At the r2SCAN meta-GGA level, rhombohedral Gd₆WO₁₂ (gadolinium tungsten oxide) [R3̄] (at 600 K) shows a median phonon mean free path for heat conduction of 18 nm, a v_median of heat-carrying phonons of 2.7 km/s and a median relaxation time of heat-carrying phonons of 6.2 ps.
At the r²SCAN with HSE06 band edges level, the In₂AsP(110)–NiSb interface (remark: this method failed a lab check: a barrier's change between two contacts on one III–V crystal; this method failed a lab check: a barrier's change between two nitrides or other such compounds on Si or Ge) shows an electron Schottky barrier of -0.05 eV and a hole Schottky barrier of 0.80 eV.
At the r²SCAN+rVV10 level, monoclinic C₁₄H₁₇NO₂ [P2₁] shows a hole band mass in a direction inclined at 4° to [100] of 4.2 mₑ, a hole effective mass along the b axis of 11 mₑ and a valence-band hole effective mass at an angle of 4° to the reciprocal axis c* of 36 mₑ.
At the HSE06 hybrid DFT level, orthorhombic ordered Rb₀.₅K₁.₅S [Pmc2₁] shows a computed band gap Eg of 3.4 eV.
At the r2SCAN meta-GGA level, orthorhombic KCuZrSe₃ (potassium copper zirconium selenide) [Cmcm] shows a net magnetization of 0.0 μB per atom.
At the OFR2 level, substitutional In on the Sn site in tetragonal AuAg₂Sn intermetallic [P4/mmm] (1 in 8) shows a density of states within about 0.4 eV of the Fermi energy of 0.311 states/eV per atom.
According to r²SCAN+rVV10, a neutral Cu vacancy in Cu2SnTe3 [Imm2] has a vacancy-induced Δμ_tot of 0.00 μB.
At the r²SCAN+rVV10 level, orthorhombic SrYCuTeS₂ [Cmcm] shows a convex hull distance ΔE_hull of 67 meV per atom, a cohesive energy Ec of 4.92 eV per atom, a ρ_calc of 4.70 g/cc and a formation energy E_f calculated with spin–orbit coupling (SOC) of -1.735 eV per atom.
According to r2SCAN meta-GGA, Ti3MoIr2 [Cmmm] has an unscreened plasma frequency of 3.43 eV, a root mean square (RMS) electron velocity on the Fermi surface of 4.33 ×10⁵ m/s, a ρλ of 19.9 ×10⁻¹⁶ Ω m², a smallest intraband plasma frequency of 3.00 eV, a max. plasma freq. of 3.84 eV and a ρλ product along the best axis of 15.0 ×10⁻¹⁶ Ω m².
At the r²SCAN with HSE06 band edges level, the O self-interstitial in sillenite-type Bi₁₂GeO₂₀ (in the growth that favours it most) (remark: further charges may be stable) shows a defect formation energy at the valence band maximum (q = +1) of 1.42 eV, a defect formation energy at the valence band maximum (q = 0) of 2.42 eV, a defect formation energy at the valence band maximum (q = -1) of 3.82 eV and a defect formation energy at the valence band maximum (q = -2) of 5.32 eV.
According to r²SCAN+U, ZnNiAlO4 [C2/c] has a bulk/shear modulus ratio of 2.27, a longitudinal elastic wave velocity (vl) of 7.73 km/s, a transverse elastic wave velocity vt of 4.07 km/s, an average sound velocity of 4.55 km/s, a characteristic Debye temperature Θ of 637 K and a minimum lattice thermal conductivity κ_min of 2.0 W/m-K.
According to r2SCAN meta-GGA, orthorhombic LaY₃ intermetallic [Cmcm] has an electric field gradient Vzz at La of 4.43 ×10²¹ V/m², a ηQ(La) of 0.63, an unsigned quadrupole coupling constant (QCC) of La of 22.1 MHz and a highest nuclear quadrupole resonance frequency of lanthanum of 4.53 MHz.